{"formula": "Sn3PbSe4", "sg": "Pm-3m", "xc": "AM05", "unit cell volume (8 atoms) [Å³]": 216.1, "volume per atom [Å³]": 27.01}
{"formula": "monoclinic Na2GeS3", "sg": "No. 14", "xc": "DFT-HSE06", "cell volume V (24 atoms) [Å³]": 575.0}
{"formula": "MgBeF4", "sg": "Cmcm", "xc": "r²SCAN+rVV10", "volume of the conventional unit cell [Å³]": 247.2, "number of formula units Z": 4}
{"formula": "LaCo2Ge2", "sg": "I4/mmm", "xc": "DFT-PBEsol", "cell volume V (10 atoms) [Å³]": 165.4, "volume per atom [Å³]": 16.54}